| compound | symmetry | theory | remark | result |
|---|---|---|---|---|
| cesium cobalt rhodium sulfide CsCoRhS3 | P2_1/m | r2SCAN meta-GGA | - | cell volume V 273.7 Å³; number of atoms in the cell 12 |
| Zr2CoPt intermetallic | Pmc2_1 | MACE-MPA-0 (machine-learned potential) | - | unit cell volume (8 atoms) 143.9 Å³ |
| LaAu intermetallic | Pnma | optB88-vdW | - | unit cell volume 221.0 Å³; number of atoms in the cell 8 |
| Si3Sb4 | Fd-3m | PBEsol+D3(BJ) | - | cell volume 1389 Å³; number of formula units Z 8; volume per atom 24.80 Å³ |
| NbV2Ru | Fm-3m | r2SCAN meta-GGA | - | unit-cell volume 228.0 Å³; number of atoms in the cell 16 |
| CaAl2Se2S2 | P-4 | HSE06 hybrid DFT | - | volume of the conventional unit cell 354.3 Å³; number of atoms in the cell 14; volume per atom 25.31 Å³ |
| UCoSn | P-62m | r2SCAN meta-GGA | - | conventional cell volume 176.8 Å³; number of atoms in the cell 9 |
| titanium molybdenum silicide TiMoSi2 | P2_1/m | PET-OMat-S (machine-learned potential) | doubtful: it relaxed to a cell whose proportions differ from the given one's by over 8% | unit cell volume (Z = 2) 115.9 Å³ |
| AuAg2 intermetallic | P-3m1 | EAM (force field) | - | unit cell volume 50.66 Å³; number of atoms in the cell 3 |
| strontium aluminum iridium oxide Sr2AlIrO6 | Fm-3m | r2SCAN meta-GGA | - | unit cell volume (40 atoms) 458.0 Å³ |
| Mn2Cu5Zn intermetallic | P4/mmm | r2SCAN meta-GGA | - | conventional cell volume (8 atoms) 100.1 Å³ |
| calcium tin telluride Ca4SnTe5 | R-3m | r²SCAN+rVV10 | - | cell volume V (hexagonal axes, 30 atoms) 963.3 Å³; volume per atom 32.11 Å³ |
| Zr3TiSb2P2 | P3m1 | r2SCAN meta-GGA | - | volume of the conventional unit cell 163.8 Å³; number of formula units Z 1 |
| GdAuAl2 intermetallic | Cmcm | r2SCAN meta-GGA | - | unit-cell volume (Z = 4) 313.4 Å³ |
| Ge4S2SeTe | Pm | rev-vdW-DF2 | - | volume of the conventional unit cell (8 atoms) 187.8 Å³ |
| GaAsSe | Pnma | rev-vdW-DF2 | - | cell volume V 297.0 Å³; number of atoms in the cell 12 |